With HSE06+D3, we obtain for tetragonal Cd3BeS4 (I-42m, tetragonal) a calculated least direct gap of 2.82 eV, a calculated band gap with spin-orbit coupling of 2.80 eV, a density of 4.64 g/cm³ and an energy above competing phases of 28 meV/atom.

Calculations on Ag2PdPt3S8 (P2/m) with HSE06 yield a calculated least direct gap of 1.05 eV, a calculated band gap with spin-orbit coupling of 0.76 eV and a calculated least direct gap with spin-orbit coupling of 0.99 eV.

With HSE06, we obtain for Cs8OCl3F3 (R-3m) a calculated least direct gap of 3.05 eV and a calculated band gap with spin-orbit coupling of 2.99 eV.

Calculations on Ca3P14 (P21/c) with HSE06 yield a calculated least direct gap of 2.33 eV and a calculated band gap with spin-orbit coupling of 2.13 eV.

With HSE06, we obtain for NaLiCoCl4 (C2) a calculated least direct gap of 4.55 eV.

With HSE06, we obtain for monoclinic MgP4 (P2_1/c, monoclinic) a calculated least direct gap of 1.33 eV and a calculated band gap with spin-orbit coupling of 1.20 eV.

Calculations on Co4Rh2O9 (P-3c1) with HSE06 yield a calculated least direct gap of 2.77 eV and a calculated band gap with spin-orbit coupling of 2.68 eV.

With HSE06, we obtain for tetragonal VS2 (I-4m2, tetragonal) a calculated least direct gap of 0.48 eV.